First-principles data

crystal & space group & method & result \\
\hline
FePt₂Cu & No. 47 & DFT-r2SCAN & interband ε2 (0.5 eV) 17; interband ε2 (0.75 eV) 18; interband ε2 (1 eV) 22; interband ε2 (1.25 eV) 28; interband ε2 (1.5 eV) 30; interband ε2 (2 eV) 28 \\
LaIrSi & No. 194 & DFT-r2SCAN & interband ε2 (3 eV) 13; interband ε2 (5 eV) 6.5 \\
Cr3Mn & Immm & DFT-r2SCAN & interband ε2 (0.5 eV) 46; interband ε2 (0.75 eV) 31; interband ε2 (1 eV) 22; interband ε2 (1.25 eV) 16; interband ε2 (1.5 eV) 19; interband ε2 (2 eV) 14 \\
SmPd₂Si & No. 62 & DFT-r2SCAN & interband ε2 (0.5 eV) 50; interband ε2 (0.75 eV) 36; interband ε2 (1 eV) 30; interband ε2 (1.25 eV) 27; interband ε2 (1.5 eV) 26; interband ε2 (2 eV) 21 \\
Sb₃O₂S₃ & No. 139 & r2SCAN+rVV10 & interband ε2 (0.5 eV) 17; interband ε2 (0.75 eV) 11; interband ε2 (1 eV) 9.2; interband ε2 (1.25 eV) 10; interband ε2 (1.5 eV) 19; interband ε2 (2 eV) 12 \\
CrCoAl₅ & No. 123 & DFT-r2SCAN & interband ε2 (3 eV) 17; interband ε2 (5 eV) 12 \\
Cu12Ge3Si & P4/mmm & DFT-r2SCAN & interband ε2 (0.5 eV) 27; interband ε2 (0.75 eV) 19; interband ε2 (1 eV) 32; interband ε2 (1.25 eV) 32; interband ε2 (1.5 eV) 17; interband ε2 (2 eV) 4.4 \\
Ba2Bi4Sb & I4/mmm & r2SCAN+rVV10 & interband ε2 (3 eV) 5.4; interband ε2 (5 eV) 4.6 \\
TaCu4Zn5 & P4/mmm & DFT-r2SCAN & interband ε2 (0.5 eV) 120; interband ε2 (0.75 eV) 62; interband ε2 (1 eV) 33; interband ε2 (1.25 eV) 21; interband ε2 (1.5 eV) 12; interband ε2 (2 eV) 8.1 \\
LiYbS₂ & No. 166 & DFT-r2SCAN & interband ε2 (0.5 eV) 2.3; interband ε2 (0.75 eV) 12; interband ε2 (1 eV) 6.7; interband ε2 (1.25 eV) 3.5; interband ε2 (1.5 eV) 1.8; interband ε2 (2 eV) 1.2 \\
Ir₂NiGe & No. 69 & DFT-r2SCAN & interband ε2 (3 eV) 25; interband ε2 (5 eV) 8.8 \\
Cu₉GaAl₂ & No. 123 & DFT-r2SCAN & interband ε2 (3 eV) 11; interband ε2 (5 eV) 7.3 \\